DFT results

At the DFT-r2SCAN level, K2SrMgP2 (P-4m2) shows a volume of the conventional unit cell (Z = 1) of 180.8 Å³.